With r²SCAN with HSE06 band edges, we obtain for Co incorporated on the Sn sublattice ($\mathrm{Co_{Sn}}$) in Mg$_6$SnO$_8$ in Fm-3m (remark: The perfect crystal gains by a distortion that a defect or a carrier set off in another calculation, so it is probably unstable at 0 K, and these numbers are for the undistorted form; Its formation energy is below zero at every Fermi level, so either the crystal takes up this defect in bulk, or a competing phase that would limit it isn't listed) a no-phonon line energy for electron trapping by the defect in charge state 0 of 3.01 eV, a Franck–Condon relaxation energy on electron trapping by the 0 charge state of 0.87 eV, a mean phonon energy ħω for electron capture at q = 0 of 75 meV, a Huang–Rhys factor (lower bound) for electron capture in the 0 charge state of 11.6, a classical electron capture barrier ΔE$_b$ (initial charge 0) of 1.31 eV and a vertical emission energy for radiative electron capture by the 0 state of 2.14 eV.
With r²SCAN with HSE06 band edges, we obtain for P incorporated on the S sublattice ($\mathrm{P_{S}}$) in rock-salt cadmium monosulfide a zero-phonon energy for hole capture at a centre of charge -1 of 0.88 eV, a reorganization energy for hole capture by the q = -1 defect of 0.27 eV, a mean energy of the phonons coupled to hole capture by a centre of charge -1 of 20 meV, a lower-bound estimate of the Huang–Rhys parameter S for hole trapping in charge state -1 of 13.7, a classical NMP hole-capture barrier (initial charge state -1) of 0.34 eV and a free-to-bound emission peak (radiative hole capture, initial q = -1) of 0.60 eV.
With r²SCAN+rVV10 with HSE06 band edges, we obtain for V vacancy in V2O5 in Pnma (site 4c at 0.37 0.25 0.02) (remark: further charges may be stable) a zero-phonon energy for hole capture at a centre of charge -1 of 1.81 eV, a reorganization energy for hole capture by the q = -1 defect of 0.81 eV, a mean energy of the phonons coupled to hole capture by a centre of charge -1 of 66 meV, a lower-bound estimate of the Huang–Rhys parameter S for hole trapping in charge state -1 of 12.3, a classical NMP hole-capture barrier (initial charge state -1) of 0.30 eV and a free-to-bound emission peak (radiative hole capture, initial q = -1) of 0.99 eV.
With r²SCAN+rVV10 with HSE06 band edges, we obtain for Pb on Bi's site in Bi6WO12 in R-3 a no-phonon line energy for electron trapping by the defect in charge state 0 of 2.57 eV, a Franck–Condon relaxation energy on electron trapping by the 0 charge state of 0.83 eV, a mean phonon energy ħω for electron capture at q = 0 of 53 meV, a Huang–Rhys factor (lower bound) for electron capture in the 0 charge state of 15.7, a classical electron capture barrier ΔE$_b$ (initial charge 0) of 0.91 eV and a vertical emission energy for radiative electron capture by the 0 state of 1.74 eV.
Calculations on As incorporated on the Si sublattice ($\mathrm{As_{Si}}$) in beta-YPS in C2/m with r²SCAN with HSE06 band edges yield a zero-phonon energy for hole capture at a centre of charge -1 of 3.46 eV, a reorganization energy for hole capture by the q = -1 defect of 1.54 eV, a mean energy of the phonons coupled to hole capture by a centre of charge -1 of 60 meV, a lower-bound estimate of the Huang–Rhys parameter S for hole trapping in charge state -1 of 25.5, a classical NMP hole-capture barrier (initial charge state -1) of 0.60 eV and a free-to-bound emission peak (radiative hole capture, initial q = -1) of 1.92 eV.
With r²SCAN with HSE06 band edges, we obtain for a F vacancy defect ($\mathrm{Vac_{F}}$) in ReO3-type aluminium trifluoride (remark: The perfect crystal gains by a distortion that a defect or a carrier set off in another calculation, so it is probably unstable at 0 K, and these numbers are for the undistorted form) a zero-phonon energy for hole capture at a centre of charge 0 of 6.98 eV, a reorganization energy for hole capture by the q = 0 defect of 2.63 eV, a mean energy of the phonons coupled to hole capture by a centre of charge 0 of 63 meV, a lower-bound estimate of the Huang–Rhys parameter S for hole trapping in charge state 0 of 41.8, a classical NMP hole-capture barrier (initial charge state 0) of 1.79 eV and a free-to-bound emission peak (radiative hole capture, initial q = 0) of 4.35 eV.
Calculations on Mo incorporated on the vanadium sublattice ($\mathrm{Mo_{V}}$) in brannerite-type zinc metavanadate in C2/m with r²SCAN with HSE06 band edges (remark: further charges may be stable) yield a zero-phonon energy for hole capture at a centre of charge 0 of 3.18 eV, a reorganization energy for hole capture by the q = 0 defect of 0.66 eV, a mean energy of the phonons coupled to hole capture by a centre of charge 0 of 73 meV, a lower-bound estimate of the Huang–Rhys parameter S for hole trapping in charge state 0 of 9.0, a classical NMP hole-capture barrier (initial charge state 0) of 2.41 eV and a free-to-bound emission peak (radiative hole capture, initial q = 0) of 2.52 eV.
With r²SCAN with HSE06 band edges, we obtain for a Se vacancy defect ($\mathrm{Vac_{Se}}$) in lanthanum copper oxyselenide in P4/nmm (remark: further charges may be stable) a zero-phonon energy for hole capture at a centre of charge -2 of 2.18 eV, a reorganization energy for hole capture by the q = -2 defect of 0.41 eV, a mean energy of the phonons coupled to hole capture by a centre of charge -2 of 18 meV, a lower-bound estimate of the Huang–Rhys parameter S for hole trapping in charge state -2 of 22.3 and a free-to-bound emission peak (radiative hole capture, initial q = -2) of 1.77 eV.